DFT results

Task: estimate the r2SCAN meta-GGA result for PtGaAl$_4$ in I4$_1$/amd.
Answer: energy above the ground-state hull 0.0 meV per atom, crystal binding energy relative to isolated atoms 4.37 eV atom⁻¹, Fermi-level density of states 0.23 per eV per atom, bare Sommerfeld coefficient 3.24 mJ/(mol K²), calculated density 5.87 g cm⁻³ and formation energy per atom including spin-orbit coupling -0.551 eV atom⁻¹

Q: What does r2SCAN, harmonic, at constant volume give for Ca$_3$Ga$_3$Al in Imm2?
A: The r²SCAN-calculated harmonic lattice heat capacity C$_v$ at 298 K is 165.9 J/(mol K).